Calculated properties

HSE gives the cobalt platinum nickel silicide CoPt₂Ni₂Si₄ (space group P3m1, No. 156) (remark: doubtful: it includes the strain energy of another functional's geometry) a formation energy of -0.29 eV per atom. r²SCAN predicts that the lanthanum oxide La₂O₃ (space group R3̄, No. 148) has an elastic constant (C11) of 199 GPa, an elastic constant (C12) of 94.0 GPa, an elastic constant (C13) of 47.7 GPa, an elastic constant (C33) of 107 GPa, an elastic constant (C44) of 37.4 GPa and an elastic constant (C14) of 4.1 GPa. r²SCAN predicts that CrNi₆Pt₂ intermetallic (space group C2/m, No. 12) has a site moments (Cr) of 2.65 μB and a site moments (Pt) of 0.21 μB. r²SCAN gives ZrMnNi intermetallic (space group Imma, No. 74) a formation energy of -0.32 eV per atom. r2SCAN+rVV10 with HSE06 band edges predicts that orthorhombic NaAlF₄(010) grown on orthorhombic GdAlO₃(100) (remark: 4f levels left out) has a valence offset (film less substrate) of -3.57 eV and a conduction offset (film less substrate) of -1.11 eV. r2SCAN+rVV10 predicts that the cesium silver plutonium telluride CsAgPuTe₃ (space group Cmcm, No. 63) has an electron mass (along a) of 4.4 m_e and an electron mass (along c) of 5.5 m_e. r²SCAN predicts that a neutral Au-site vacancy (V_Au) in Y₂Au₂Pb intermetallic (space group P4₂/mnm, No. 136) (at the Au-rich extreme) has a formation energy of 1.63 eV. SCAN+rVV10 predicts that a (010) slab of calcium lead telluride CaPb₂Te₃ (~10 Å thick) has an ionization energy of 4.58 eV. SevenNet-0 (machine-learned potential) gives LaAsS₄ (space group I4₁/a, No. 88) (remark: without LO-TO splitting) a highest zone-center phonon of 332 cm⁻¹. r2SCAN+U predicts that CaCuPtO4 (space group Imma) has a largest spin moment within a sphere of 0.67 μB and a best other order less best altermagnet of -8.4 meV per magnetic atom. r²SCAN gives Cd2Zn3O5 (space group Cm) (+2.4% uniaxial strain along [100]) a lowest optical phonon at the zone centre (negative if imaginary) of 58.89 cm⁻¹. r²SCAN gives the tungsten germanide WGe₂ (space group Pnma, No. 62) a resistivity times mean free path along worst axis of 87.2 ×10⁻¹⁶ Ω m². r²SCAN predicts that ThNi₂Al₃ intermetallic (space group P6/mmm, No. 191) has a field gradient Vzz (Th) of 17.1 ×10²¹ V/m², a field gradient's asymmetry (Th) of 0.00, a quadrupole coupling size (Th) of 1288 MHz, a highest NQR line (Th) of 386 MHz, a field gradient Vzz (Ni) of -0.61 ×10²¹ V/m² and a field gradient's asymmetry (Ni) of 0.00. r²SCAN predicts that the titanium ruthenium oxide Ti₂RuO (space group C2/m, No. 12) has a density of 7.02 g/cm³, an energy above competing phases of 86 meV/atom, a cohesive energy of 6.36 eV/atom and a states at Fermi level of 0.28 per eV per atom. Experimentally, Al2Se3 (phase not stated) has a formation enthalpy of -129 kcal/mol (298 K). HSE06+D3 gives Al2Se3 (space group R-3m) a formation energy of -0.94 eV per atom. r2SCAN shifted to the HSE06 gap predicts that the lithium bismuth zinc fluoride LiBiZnF₆ (space group P3̄1c, No. 163) has an onset of direct absorption at 1 per μm of 6.44 eV, a calculated onset above band gap of 0.41 eV, an onset of direct absorption at 10 per μm of 6.47 eV, a direct absorption at 589 nm of 0.00 per μm and an efficiency of an ideal solar cell 0.5 μm thick by direct absorption of 0.0 %.